First-principles data

r²SCAN predicts that Fe₇Ge₃ (space group C2/m, No. 12) has a volume of the unit cell of 251.2 Å³ and a number of formula units Z of 2.
r²SCAN gives Ag₂HgGeS₄ (space group Pc, No. 7) a volume of the unit cell of 370.7 Å³ and a number of atoms in the cell of 16.